Within vdW-DF, sulvanite NbCu<sub>3</sub>S<sub>4</sub> is found to have a cell volume (8 atoms) of 179.3 Å³.
trigonal CaSr<sub>2</sub>S<sub>3</sub> (P-3m1, trigonal) was studied in r2SCAN, where its cell volume equals 156.8 Å³ and its number of atoms in the cell equals 6.
Within BEEF-vdW, HfNi2P2 (I4/mmm) is found to have a cell volume of 129.7 Å³, a number of formula units Z of 2 and a volume per atom of 12.97 Å³.
rhombohedral Ga<sub>3</sub>BSb<sub>4</sub> (R3m, rhombohedral) was studied in PET-OMat-S (machine-learned potential), where its cell volume (hexagonal axes, Z = 3) equals 647.4 Å³.
rhombohedral VBaF<sub>6</sub> (R-3m, rhombohedral) was studied in MACE-MPA-0 (machine-learned potential), where its cell volume (hexagonal axes, Z = 3) equals 364.1 Å³.
Within HSE06, cubic AgLuRb<sub>2</sub>Cl<sub>6</sub> (Fm-3m, cubic) is found to have a cell volume of 1203 Å³ and a number of atoms in the cell of 40.
Within WC, tetragonal In<sub>8</sub>Bi<sub>2</sub>NiCu (I4/mmm, tetragonal) is found to have a cell volume (Z = 2) of 613.1 Å³.
monoclinic Al<sub>2</sub>ScYO<sub>6</sub> (P2<sub>1</sub>/c, monoclinic) was studied in PET-OMAD-S+D3(BJ) (machine-learned potential), where its cell volume equals 221.1 Å³, its number of formula units Z equals 2 and its volume per atom equals 11.06 Å³.
Within r2SCAN+rVV10, trigonal Cu<sub>2</sub>ThP<sub>2</sub> (P-3m1, trigonal) is found to have a cell volume of 89.35 Å³, a number of formula units Z of 1 and a volume per atom of 17.87 Å³.
Within r2SCAN, orthorhombic Zr<sub>3</sub>LaN<sub>5</sub> (Cmcm, orthorhombic) is found to have a cell volume (Z = 4) of 486.4 Å³ and a volume per atom of 13.51 Å³.
orthorhombic ordered Ba<sub>0.5</sub>Sr<sub>0.5</sub>HfTe<sub>3</sub> (Pmc2<sub>1</sub>, orthorhombic) was studied in r2SCAN+rVV10, where its cell volume (20 atoms) equals 649.2 Å³ and its volume per atom equals 32.46 Å³.
Within PET-MAD-S 1.6+D3(BJ) (machine-learned potential), Li2CO3 (C2/m) is found to have a cell volume of 207.5 Å³ and a number of atoms in the cell of 24.